Calculated properties

formula; space group; method; remark; relative total energy (Pmma phase taken as zero) [meV per atom]
GeSe; P63/mmc; TM; doubtful: it includes the strain energy of another functional's geometry; 51.86